Simulation summary

At the DFT-PBE level, a neutral Ir vacancy in fcc Ir (Fm-3m) (27-atom cell) shows an average outward displacement of the defect's nearest neighbors of -0.031 Å and a maximum host-atom displacement of 0.031 Å.